Computed values

* chalcopyrite BeGeAs2: DFT (r2SCAN) cell volume 317.3 Å³, number of formula units Z 4, volume per atom 19.83 Å³
* AgInTe2 in I-42d, no. 122: DFT (LDA) unit cell volume 505.2 Å³, number of atoms in the cell 16, volume per atom 31.58 Å³
* Zn2Hg2SeS2Te in Pm, no. 6: N12 conventional cell volume 203.1 Å³, number of formula units Z 1
* TaW3Ni2 in Cmmm, no. 65: DFT (LDA) unit-cell volume (12 atoms) 167.0 Å³
* Mo3CrFe6Ge2 in P3m1, no. 156: DFT (r2SCAN) cell volume 155.8 Å³, number of atoms in the cell 12
* MoNb2TaC4 in Pmmm: r2SCAN+D3(BJ)-ATM volume of the conventional unit cell 87.43 Å³, number of atoms in the cell 8
* Rb5NaH6 in P-62m: DFT (PBEsol) volume of the unit cell (12 atoms) 281.3 Å³
* KCuFe2O4 in P-3m1, no. 164: r2SCAN+U unit cell volume 95.92 Å³, number of atoms in the cell 8, volume per atom 11.99 Å³